| formula | symmetry | theory | total magnetization per formula unit [μ_B] |
|---|---|---|---|
| V2BeB2 | Immm | r2SCAN meta-GGA | 0.00 |